DFT results

According to DFT (PBEsol), Cu₂ZrP₂ [P3̄m1, no. 164] (under uniaxial strain of +3% in the [0001] direction) has a density of states within about 0.2 eV of the Fermi energy of 0.163 states/eV per atom, a strain energy of 7.876 meV atom⁻¹ and a longitudinal stress in uniaxial tension (+) or compression (−) of 5.551 GPa. At the r2SCAN meta-GGA level, La₂ScGaO₆ [P2₁/c, no. 14] (at 300 kelvin) shows a κph of 4.7 W/m·K, an isotopically pure lattice thermal conductivity of 4.7 W/m·K, a lattice thermal conductivity at a crystallite size of 100 nm of 3.0 W/m·K, a lattice thermal diffusivity αL of 1.8 mm²/s, a volumetric specific heat at constant volume of 2.67 MJ/(m³ K) and a Cv-weighted anharmonic phonon linewidth as % of frequency of 2.8. According to r2SCAN meta-GGA, La₃Zn₃In₂ [Cmcm, no. 63] has a DOS(EF) of 0.63 per eV per atom. At the DFT-LDA level, zinc(II) selenide shows a Hill shear modulus of 30.85 GPa, an isotropic Young's modulus in the Voigt–Reuss–Hill (VRH) scheme of 80.94 GPa, a relative energy vs. the wurtzite polymorph of -5.10 meV atom⁻¹, a VRH Poisson's ratio of 0.312 and a speed of sound (longitudinal, polycrystalline) of 4.522 km s⁻¹. As measured, it has a shear modulus of 28.5 GPa (polycrystal), a Young's modulus of 70.3 GPa (polycrystal, CVD), a Poisson's ratio of 0.29 and a longitudinal speed of sound of 4.58 km/s. At the r2SCAN with HSE06 band edges level, interstitial O in CuNb₁₃O₃₃ [C2/m, no. 12] (remark: further charges may be stable; By its imaginary polar vibration the perfect crystal would distort at 0 K, and these numbers are for the undistorted form) shows an acceptor ionization energy (0/1-) of 0.23 eV, an E_CBM - E(0/1-) of 1.74 eV, an E(1-/2-) - E_VBM of 1.51 eV and an E_CBM - E(1-/2-) of 0.47 eV. According to r2SCAN meta-GGA, CaBi₄O₉ [P2/c, no. 13] has an electric field gradient Vzz at Ca of -2.14 ×10²¹ V/m², a quadrupole asymmetry parameter for calcium of 0.03, a magnitude of e²qQ/h at the Ca site of 2.11 MHz and a highest pure quadrupole resonance frequency of calcium of 0.452 MHz. At the DFT (PBEsol) level, InGaAs₂ [I4̄2d, no. 122] shows a lowest optical-branch frequency at the BZ center (negative for an imaginary mode) of 57.08 cm-1, an average lattice thermal conductivity at room temperature of 14.48 W/m·K, a κL perpendicular to c at room temperature of 14.87 W/m·K, a c-axis κ_lat at room temperature of 13.71 W/m·K and a lattice thermal conductivity (κxx + κyy + κzz)/3 at room temperature with one isotope per element of 14.53 W/m·K. In the lab, In0.5Ga0.5As (alloy, F-43m) shows a thermal conductivity of 0.05 W/(cm K) (polycrystal, lattice part, minimum of the alloy series). According to r2SCAN meta-GGA, the (111) surface of TiW₇ [P4/mmm, no. 123] has a specific surface energy of 3.81 J m-2. According to r2SCAN with HSE06 band edges, a Zr substitutional on Y in Gd2S3-type yttria [Pnma, no. 62] (4c site (0.26, 0.25, 0.95), most favorable growth conditions for this defect) (remark: further charges may be stable) has a charge-state +1 formation energy (EF at the VB maximum) of -3.56 eV. At the r2SCAN meta-GGA level, Mg₆ZnBi [Amm2, no. 38] shows an intensity reflection coefficient at 450 nm of 81 %, an intensity reflection coefficient at 550 nm of 81 %, an intensity reflection coefficient at 633 nm of 77 % and an intensity reflection coefficient at 650 nm of 77 %. At the DFT-LDA level, AuSn₂Bi₃ [Cc, no. 9] (remark: doubtful: it includes the strain energy of another functional's geometry) shows a heat of formation of 0.16 eV/atom. According to r2SCAN meta-GGA, Ca2Pd5Pt5 [Pmmm] has a σ_abs/V for a small spherical nanoparticle in water at λ = 400–700 nm of 17 μm²/μm³ and a σ_abs/V for a small spherical nanoparticle in water at λ = 700–1350 nm of 3.8 μm²/μm³. At the Boltzmann equation in PET-MAD, on a structure that the potential relaxed and DFT didn't level, Pt₂ZrO₆ [P3̄1m, no. 162] (temperature: 300, grain: 50) shows an off-diagonal share of the lattice thermal conductivity at room temperature in an MLIP-based BTE calculation of 0.86 %, a 4ph share of the total scattering rate of heat-carrying phonons at room temperature (phonon BTE with an ML potential) of 3.0 %, a phonon MFP at 50% of cumulative κL at room temperature from the Boltzmann transport equation with an MLIP of 72.9 nm, an aa component of the lattice thermal conductivity tensor at room temperature (phonon Boltzmann equation, ML interatomic potential) of 28.78 W/m·K, a κph,b (300 K, MLIP + BTE) of 28.78 W/m·K and a c-axis lattice thermal conductivity at room temperature from the Boltzmann transport equation with a machine-learned potential of 17.40 W/m·K. At the HSE06 hybrid DFT level, ScGa(BO₃)₂ [R3̄, no. 148] shows a calculated lowest direct bandgap of 6.68 eV and a calculated band-gap energy (incl. SOC) of 6.51 eV. At the r2SCAN meta-GGA level, Gd₃Mn₂C₆ [P6₃/m, no. 176] shows an atomic volume of 13.2 Å³ per atom. At the linear response in r2SCAN level, Sc₂Mo₂C₃ [C2/m, no. 12] (spin-orbit: if heavy) shows a total EPC strength of 0.30. According to DFT (PBEsol), Mn5Si [R32] has a heat of formation of -0.19 eV/atom. According to r2SCAN meta-GGA, Ca122 [I4/mmm, no. 139] has a modulus of rigidity of 24 GPa and a modulus of elasticity in tension of 63 GPa. According to r2SCAN+rVV10 with HSE06 band edges, a TiO₂(110) [P4₂/mnm]/SnSe₂(0001) stack has a valence-band edge of TiO₂ above that of SnSe₂ of -1.78 eV and a conduction-band edge of TiO₂ above that of SnSe₂ of 0.330 eV. At the r2SCAN meta-GGA level, V₂CoIr₂CuAl₂ [P4̄m2, no. 115] shows a 3d orbital population per V atom (occupied states) of 3.9, a normalized first moment of the occupied V 3d projected density of states about EF of -2.50 eV, a 3d orbital population per Co atom (occupied states) of 7.8, a normalized first moment of the occupied Co 3d projected density of states about EF of -2.55 eV, a 5d orbital population per Ir atom (occupied states) of 8.0 and a normalized first moment of the occupied Ir 5d projected density of states about EF of -3.95 eV. According to r2SCAN+rVV10, K₂PtSe₂ [Immm, no. 71] has an atomic volume of 26.4 Å³ per atom. According to WC, the (010) surface of TiMo₃ [Cmmm, no. 65] (film thickness 4.5 Å) (remark: doubtful) has a density of states within about 0.2 eV of the Fermi energy of 1.317 states/eV per atom. At the HSE06 hybrid DFT level, Zn₃AsIBr₂ [Pm, no. 6] shows a calculated band-gap energy of 2.39 eV. At the HSE06 + spin-orbit coupling level, the Ga₀.₇₅Al₀.₂₅N–In₀.₀₆₂₅Al₀.₈₇₅Ga₀.₀₆₂₅N heterointerface (substrate: GaN(0001)) (remark: this method failed a lab check: barrier for holes) shows a valence-band edge of Ga0.75Al0.25N above that of In0.0625Al0.875Ga0.0625N of 0.309 eV. According to r2SCAN meta-GGA, a neutral Ni-on-Ru antisite in WRuNi2 [P4/mmm] (32-atom cell, from the pure elements) has a formation energy E_f of 0.54 eV. At the r2SCAN meta-GGA level, Li6TeS2 [I4/mmm] shows an electron density-of-states effective mass of 0.74 m_0, a CB effective density of states at room temperature of 1.6e+19 per cm³, an energy of the next conduction band above the lowest one of 0.67 eV, an effective hole mass of 0.79 m_0, a hole DOS mass mdh of 4.6 m_0 and a Nv at room temperature of 2.5e+20 per cm³. According to r2SCAN+U, Tl₂NiCrF₆ [I4/mmm, no. 139] has a highest spin moment in any atom-centred sphere of 3.12 μB. According to r2SCAN+rVV10, Rb₂Ge₂Se₅ [C2/c, no. 15] has a first-neighbor distance r(Ge–Se) of 2.26 Å and a first-neighbor distance r(Rb–Se) of 3.37 Å. According to r2SCAN meta-GGA, CaAl4S7 [Pmn21] has a bulk modulus K of 22 GPa. At the MPB, on r2SCAN with the gap of HSE06 level, chalcopyrite lithium indium sulfide shows a short-wavelength limit of anomalous group-velocity dispersion in a waveguide of 777 nm. According to HSE06 hybrid DFT, LaAuZnAs₂ [P3m1, no. 156] has a heat of formation of -0.83 eV/atom. At the r2SCAN meta-GGA level, YScPt₄Al₂ [P6̄m2, no. 187] shows a 4d orbital population per Y atom (occupied states) of 2.0, a normalized first moment of the occupied Y 4d projected density of states about EF of -2.81 eV, a 3d orbital population per Sc atom (occupied states) of 1.7, a normalized first moment of the occupied Sc 3d projected density of states about EF of -2.63 eV, a 5d orbital population per Pt atom (occupied states) of 9.0 and a normalized first moment of the occupied Pt 5d projected density of states about EF of -3.65 eV.